Simulation summary

When MoTe2 (P63/mmc) is measured, the band gap is 1.0 eV (2H).
Q: What does RS-DDH give for 2H-MoTe2?
A: The computed widest gap near the Fermi level is 1.059 eV and the computed gap between filled and empty levels is 1.059 eV.

Task: estimate the HSE06 hybrid DFT result for magnesium cadmium oxide (Mg3CdO4) [Cmmm, orthorhombic].
Answer: computed widest gap near the Fermi level 4.021 eV and computed gap between filled and empty levels 4.021 eV

Task: estimate the GGA-PBEsol result for SnGeO4 [Cmmm, orthorhombic].
Answer: computed widest gap near the Fermi level 0.956 eV and computed gap between filled and empty levels 0.956 eV

Task: estimate the r2SCAN meta-GGA result for the neutral Se_{Pb} defect (site 1 of 4) in Pb8S4SeTe3 [P-1, triclinic] (calculated in a cell of 32 atoms).
Answer: computed widest gap near the Fermi level 0.546 eV and computed gap between filled and empty levels 0.546 eV